DFT results

Within HSE06 with spin–orbit coupling, YB4 (No. 127) is found to have a undoped Seebeck coefficient (300 K) of 2 μV/K, a undoped Seebeck coefficient (600 K) of 3 μV/K and a undoped Seebeck coefficient (900 K) of 3 μV/K. Within r2SCAN with spin–orbit coupling, KMo3Se3 (No. 176) (remark: The undoped crystal's own electrons and holes change the coefficient by 10 μV/K or more up to 10²⁰ per cm³ at 300 K, up to 10²⁰ at 600 K and up to 10²⁰ at 900 K, and the second set's often at heavier doping and lower temperature too. Those values, of which some even have their sign reversed, hang on the overlap, and on giving electrons and holes the same relaxation time. r2SCAN can close a real gap. HSE06 gives these bands no gap) is found to have a undoped Seebeck coefficient (a, 300 K) of 13 μV/K, a undoped Seebeck coefficient (a, 600 K) of -91 μV/K, a undoped Seebeck coefficient (a, 900 K) of -189 μV/K, a undoped Seebeck coefficient (c, 300 K) of -1 μV/K, a undoped Seebeck coefficient (c, 600 K) of -2 μV/K and a undoped Seebeck coefficient (c, 900 K) of -7 μV/K. Within r2SCAN with spin–orbit coupling, Sr2MgBiSb (Cmc21) (remark: The undoped crystal's own electrons and holes change the coefficient by 10 μV/K or more up to 10¹⁸ per cm³ at 900 K, and the second set's often at heavier doping and lower temperature too. Those values hang on the gap, and on giving electrons and holes the same relaxation time. r2SCAN usually makes a gap too narrow. HSE06 gives these bands a gap of 0.88 eV) is found to have a undoped Seebeck coefficient (600 K) of -208 μV/K and a undoped Seebeck coefficient (900 K) of -156 μV/K. Within r2SCAN with spin–orbit coupling, CaSn4Te5 (No. 139) (remark: The undoped crystal's own electrons and holes change the coefficient by 10 μV/K or more up to 10¹⁹ per cm³ at 600 K and up to 10¹⁹ at 900 K, and the second set's often at heavier doping and lower temperature too. Those values hang on the gap, and on giving electrons and holes the same relaxation time. r2SCAN usually makes a gap too narrow. HSE06 gives these bands a gap of 0.32 eV) is found to have a undoped Seebeck coefficient (300 K) of 109 μV/K, a undoped Seebeck coefficient (600 K) of 99 μV/K and a undoped Seebeck coefficient (900 K) of 84 μV/K. Na2HgPb (No. 216) was studied in HSE06 with spin–orbit coupling, where its undoped Seebeck coefficient (300 K) equals -23 μV/K, its undoped Seebeck coefficient (600 K) equals -47 μV/K and its undoped Seebeck coefficient (900 K) equals -65 μV/K.